crystal	space group	case	method	remark	result
Pb6SiGeO2	P4/mmm	-	HISS	doubtful	electronic density of states near the Fermi level (within about 0.2 eV) 0.141 states/eV per atom
Ag5Li3	P4/mmm	-0.5% biaxial strain in the (110) plane	DFT-r2SCAN	-	electronic density of states near the Fermi level (within about 0.2 eV) 0.328 states/eV per atom; elastic strain energy 0.521 meV atom⁻¹; mean in-plane normal stress in the tension-positive convention -0.458 GPa
IrSi2	P-62m	on the lattice of IrGa2	optB88-vdW	-	electronic density of states near the Fermi level (within about 0.2 eV) 0.601 states/eV per atom
CuCoNiSn2	P3m1	-	DFT-PBEsol	-	electronic density of states near the Fermi level (within about 0.2 eV) 0.551 states/eV per atom
YHfIrZn	F-43m	-	DFT-PBEsol	-	electronic density of states near the Fermi level (within about 0.2 eV) 0.607 states/eV per atom; average band velocity magnitude at E_F 3.575 10⁵ m/s; VRH shear modulus G 20.73 GPa; isotropic Young's modulus in the Voigt–Reuss–Hill (VRH) scheme 59.13 GPa; stiffness matrix element C11 189.8 GPa; stiffness matrix element C12 105.3 GPa
CaYSbS	R3m	-	rSCAN	-	electronic density of states near the Fermi level (within about 0.2 eV) 0.047 states/eV per atom
Ag8Al	I4/mmm	-1.5% biaxial strain in the (110) plane	mBEEF	-	electronic density of states near the Fermi level (within about 0.2 eV) 0.265 states/eV per atom
Nb3Se2	R-3m	-	DFT-r2SCAN	-	electronic density of states near the Fermi level (within about 0.2 eV) 0.719 states/eV per atom
ordered Sn1.5Si1.5C2	Imm2	-	DFT-r2SCAN	-	electronic density of states near the Fermi level (within about 0.2 eV) 0.199 states/eV per atom
BrI	P6_3/mmc	-	HSE06+D3(BJ)	-	electronic density of states near the Fermi level (within about 0.2 eV) 0.637 states/eV per atom; average band velocity magnitude at E_F 1.577 10⁵ m/s
Zr2O	P-3m1	-	DFT-r2SCAN	-	electronic density of states near the Fermi level (within about 0.2 eV) 0.292 states/eV per atom; average band velocity magnitude at E_F 5.583 10⁵ m/s
Zr5Ru	C2/m	-	DFT-r2SCAN	-	electronic density of states near the Fermi level (within about 0.2 eV) 1.137 states/eV per atom
FeB-type TiSi	Pnma	+6.75% shear strain between [001] and [010]	DFT-r2SCAN	-	electronic density of states near the Fermi level (within about 0.2 eV) 0.290 states/eV per atom; elastic strain energy 20.93 meV atom⁻¹; shear stress 6.649 GPa
Au3Ga2B	Pmm2	-	DFT-HSE06	-	electronic density of states near the Fermi level (within about 0.2 eV) 0.237 states/eV per atom
ordered CuS0.5Te0.5	P4mm	-	r2SCAN+D3(BJ)	-	electronic density of states near the Fermi level (within about 0.2 eV) 0.617 states/eV per atom; average band velocity magnitude at E_F 4.437 10⁵ m/s
Ti3Al7	C2/m	-	OFR2	-	electronic density of states near the Fermi level (within about 0.2 eV) 0.466 states/eV per atom
SrLi2Pd	Cmcm	on the lattice of SrMg2Pd	DFT-PBEsol	-	electronic density of states near the Fermi level (within about 0.2 eV) 0.399 states/eV per atom
Ag2NiCuAl6	Amm2	-	DFT-HSE06	doubtful	electronic density of states near the Fermi level (within about 0.2 eV) 0.191 states/eV per atom
Hf2NbMo3	R-3m	+2% biaxial strain in the (0001) plane	MVS	-	electronic density of states near the Fermi level (within about 0.2 eV) 0.536 states/eV per atom
HgLaScCd	F-43m	-	vdW-DF2	-	electronic density of states near the Fermi level (within about 0.2 eV) 1.538 states/eV per atom; average band velocity magnitude at E_F 2.091 10⁵ m/s
RuIrCu	-	(101) film, about 10 Å thick, with Rh for the outermost Cu	DFT-HSE06	-	electronic density of states near the Fermi level (within about 0.2 eV) 0.698 states/eV per atom
Ta2In3	P4/m	-	DFT (LDA)	-	electronic density of states near the Fermi level (within about 0.2 eV) 0.567 states/eV per atom
Sc4Ru	I4/m	-	DFT-HSE06	-	electronic density of states near the Fermi level (within about 0.2 eV) 0.624 states/eV per atom
Au2PdSn	R3m	on the lattice of Au2CuSn	DFT-r2SCAN	-	electronic density of states near the Fermi level (within about 0.2 eV) 0.370 states/eV per atom; average band velocity magnitude at E_F 8.901 10⁵ m/s; free-carrier plasma energy averaged over all directions 7.011 eV; in-plane Drude plasma frequency 6.886 eV; Drude plasma energy ħω_p along the c axis 7.254 eV; orientation-averaged ρλ product 10.03 10⁻¹⁶ Ω m²